First-principles data

We ran r2SCAN on Pd3PtAs8 in R-3 and found that its rigidity modulus is 74.0 GPa, its Young's modulus (Y) is 186 GPa, its ν is 0.26, its mass per unit volume is 8.46 g/cm3, its inverse volume compressibility is 129 GPa and its A^U is 0.50.
When CoPd5Sb3 in Amm2, #38 is calculated with r2SCAN, the rigidity modulus is 19 GPa and the Young's modulus (Y) is 54 GPa.